Cu3As2O8 [P-1] / vdW-DF-cx (remark: not the ground state) / total magnetic moment per formula unit: 1.68 μ_B